DFT results

r2SCAN predicts that Ag2CaGe (P4/nmm) has a real part ε_1 of the complex permittivity for 633 nm light of -0.55 and an ε″(633 nm) of 33.

r2SCAN predicts that CoGa5Li (P4/mmm) has a real part ε_1 of the complex permittivity for 633 nm light of -5.6 and an ε″(633 nm) of 29.

r2SCAN predicts that SSe3Si2Y6 (C2/m) has a real part ε_1 of the complex permittivity for 633 nm light of 4.1 and an ε″(633 nm) of 8.5.

r2SCAN gives Al2Pt5Y (I4/mmm) a real part ε_1 of the complex permittivity for 633 nm light of 6.8 and an ε″(633 nm) of 20.

r2SCAN gives Cu2SiSr (Cmcm) a real part ε_1 of the complex permittivity for 633 nm light of -3.6 and an ε″(633 nm) of 12.

r2SCAN predicts that CaCu5-type Fe5Y (P6/mmm) has a real part ε_1 of the complex permittivity for 633 nm light of -2.7 and an ε″(633 nm) of 20.

r2SCAN predicts that B2Ir5La2 (R-3m) has a real part ε_1 of the complex permittivity for 633 nm light of 5.0 and an ε″(633 nm) of 23.

r2SCAN gives Ca2Pt6Sb (C2/m) a real part ε_1 of the complex permittivity for 633 nm light of -5.8 and an ε″(633 nm) of 19.